Computed values

Compound, System, Theory, ion-clamped dielectric constant (E_g increased to the HSE06 value), Static permittivity ε_s (HSE06-corrected band gap)
chalcopyrite Ga0.5Al0.5P, carriers: holes, "PBEsol, with the gap widened to HSE06's", 8.2, 10.4